Within r2SCAN, trigonal Ce2ONS (space group P3m1) is found to have an energy above hull of 0.0 meV/atom, a cohesive energy of 6.39 eV/atom, a states at Fermi level of 0.95 per eV per atom, an unenhanced Sommerfeld coefficient of 11.20 mJ/(mol K²) and a density of 6.22 g/cm³.